Simulation summary

With HSE06, we obtain for Bi<sub>3</sub>Hf<sub>2</sub>Sb<sub>3</sub> (Cm, no. 8) a compression modulus of 74 GPa.
With r2SCAN, we obtain for GaTa<sub>3</sub>C (Cmcm, no. 63) a compression modulus of 234 GPa.
Calculations on GeSi3 (P-4m2) with r2SCAN yield a compression modulus of 91 GPa.
Calculations on scheelite-type strontium molybdate with r2SCAN yield a compression modulus of 73 GPa. Experimentally, SrMoO4 (I41/a) has a bulk modulus of 72.6 GPa (adiabatic, Hill average from single-crystal elastic constants, ultrasonic pulse).
With r2SCAN, we obtain for AlHfIr<sub>2</sub> (P4/mmm, no. 123) a compression modulus of 236 GPa.
Calculations on Sc4RhAgGa2 (R-3m) with r2SCAN yield a compression modulus of 100 GPa.
Calculations on CoZr<sub>6</sub>As<sub>2</sub> (P-62m, no. 189) with r2SCAN yield a compression modulus of 131 GPa.
With r2SCAN, we obtain for Rb3AuSi4 (Pmmn) a compression modulus of 23 GPa.